First-principles data

V<sub>2</sub>Au<sub>3</sub>Zn (#123) by LDA => net moment 0.0 μB/atom
ZnCrTi(PO<sub>4</sub>)<sub>3</sub> (#161) by r²SCAN+U shifted to the HSE06 gap => refractive index at long wavelengths 1.79, electronic permittivity 3.21, refractive index at 589 nm 1.83, birefringence at long wavelengths 0.036, birefringence at 589 nm 0.038, Abbe number 30
Rb<sub>2</sub>BeSiTe<sub>2</sub>Se<sub>2</sub> (#43) by r²SCAN+rVV10 => shear modulus 5 GPa, Young's modulus 14 GPa
Zr<sub>0.7</sub>Ti<sub>0.3</sub>O<sub>1.22</sub>N<sub>0.52</sub>/monolayer WSe<sub>2</sub> interface by r²SCAN with hybrid band edges (remark: a learned potential made the glass; this method failed its lab check) => electron barrier 0.474 eV, hole barrier 1.478 eV
Ni<sub>5</sub>Si<sub>2</sub> (#66) by r²SCAN => elastic constant (C44) 47.1 GPa, elastic constant (C55) 28.0 GPa, elastic constant (C66) 106 GPa
La<sub>4</sub>MgMo<sub>2</sub>O<sub>12</sub> (#12), temperature: 300 by Boltzmann equation in r²SCAN+U => mean width of the phonons, as a share of their frequency, at 300 K by the Boltzmann equation in r2SCAN+U 8.50 %
amorphous As42Ge23Te35 by r²SCAN with HSE06's shift (remark: a learned potential made the glass) => refractive index at 1550 nm 4.239
CuRuO(AsO<sub>4</sub>) (#2) by HSE06 => calculated least direct gap 1.54 eV
Mg4TiN4 (P-1), (-221) surface, ending in MgN (out of Mg4TiN4) over Mg3TiN3 (out of Mg4TiN4) and Mg4TiN4 by r²SCAN => filled surface states above valence top 0.63 eV, empty surface states below conduction bottom 0.66 eV, tensile surface stress averaged over directions -0.8 N/m
HfH<sub>2</sub>SeS (#12) by rVV10 => shear modulus (Hill average) 12.97 GPa, Young's modulus (Hill average) 31.71 GPa, energy of mixing from HfH2Se2 and HfH2S2 in the C2/m structure 0.254 meV/atom, Poisson's ratio (Hill average) 0.223, longitudinal speed of sound in a polycrystal 2.734 km/s, transverse speed of sound in a polycrystal 1.633 km/s
Cu<sub>7</sub>Ag (#47) by r²SCAN => absorption of a small sphere in water (400 to 700 nm) 29 μm²/μm³, absorption of a small sphere in water (700 to 1350 nm) 1.1 μm²/μm³
YU3P4 (Cmmm) by r²SCAN => mean Bader charge (Y) 1.80 e, mean Bader charge (U) 1.68 e, mean Bader charge (P) -1.71 e
Ti4C3 (C2/m), dilute Al solute by r²SCAN => heat of solution of Al 1.52 eV, heat of solution of Al at saturation 2.30 eV, change of volume by one atom of Al -0.5 Å³
ideal β-cristobalite silicon dioxide, electrons as charge carriers by HSE06 + SOC => highest power factor over relaxation time (300 K) 3.3 ×10¹⁰ W/(m K² s), highest power factor over relaxation time (600 K) 9.1 ×10¹⁰ W/(m K² s), highest power factor over relaxation time (900 K) 17 ×10¹⁰ W/(m K² s)
ordered RuGa<sub>0.5</sub>Al<sub>0.5</sub> (#123) by r²SCAN => bulk modulus 226 GPa
Sr<sub>2</sub>PdIn<sub>3</sub> (#8) by r²SCAN => shear modulus 21.4 GPa, Young's modulus 55.6 GPa, Poisson ratio 0.30, density 6.26 g/cm³, hydrostatic bulk modulus 45.5 GPa, universal anisotropy index 0.88
NbOI<sub>3</sub> (niobium oxide triiodide) (#5) by HSE06 + SOC => undoped Seebeck coefficient (900 K) 633 μV/K
MnPaReO<sub>6</sub> (#163) by r²SCAN+U shifted to the HSE06 gap => refractive index at long wavelengths 2.55, electronic permittivity 6.51, refractive index at 589 nm 1.64, birefringence at long wavelengths 0.405, birefringence at 589 nm 0.496, onset of direct absorption at 1 per μm 1.57 eV
Pd7Ag6 (R-3m), (10-11) surface, 13.3 Å film by r²SCAN => mean distance to the nearest neighbour 2.685 Å, distance between the film's outermost nuclei 12.62 Å, shortest distance between two atoms 2.583 Å
La<sub>2</sub>Pd<sub>3</sub>Si<sub>2</sub> (#12) by r²SCAN => reflectance (450 nm) 47 %, reflectance (550 nm) 48 %, reflectance (633 nm) 53 %, reflectance (650 nm) 54 %
KLiPaSe3 (P21/m) by r²SCAN+rVV10 => sizes of spin moments (with spin-orbit coupling, Pa) 0.87 μB
Er<sub>2</sub>Ru<sub>3</sub>Ge<sub>5</sub> (#72), (110) facet, half a layer of Er termination above 2 Ge by r²SCAN => work function 4.2 eV
ferroelectric lithium metatantalate (#161) by SCAN0 => calculated band gap 6.4 eV; vs experiment: band gap = 4.7 eV
Na<sub>3</sub>PdSc<sub>3</sub>O<sub>8</sub> (#166) by r²SCAN => mean electron mass 1.10 m_e
alpha-Al2O3 (R-3c), Hf on Al's site by HSE06 (remark: some electrons of Hf_Al(-2) may be the host's own; shallow levels aren't counted) => lowest stable charge -2 e
Tl2CeBiSe4 (P2/m) by r²SCAN+rVV10 => site moments (Ce) 1.01 μB
AgAuO<sub>2</sub> (#12) by r²SCAN+rVV10 => volume 14 Å³/atom
RbCdSbBr6 (P312) by r²SCAN+rVV10 => electrons per atom (filled shells, Sb 5p) 2.1, electrons per atom (filled shells, Br 4p) 5.5, band centre from the valence band top (filled shells, Br 4p) -1.82 eV
SrGaOsO<sub>6</sub> (#149) by HSE06 => sizes of the largest moments within atomic spheres (Os) 0.42 μB
Ba<sub>3</sub>Pt (#63) by r²SCAN+rVV10 => wavelength (dip in reflectance) 430 nm, reflectance (dip in reflectance) 28 %
GdRh<sub>2</sub>Si<sub>2</sub> (#139) by RPBE => volume 17 Å³/atom
alpha-TiCr<sub>2</sub>, biaxially strained by +3% in the (001) plane, cell otherwise fixed by HSE06 => lowest optical phonon at the zone centre (negative if imaginary) 216.5 cm⁻¹